Ag2Zn2TeO6 (#12), at 16 GPa; r2SCAN (remark: without LO-TO splitting); top zone-centre optical mode: 678 cm^-1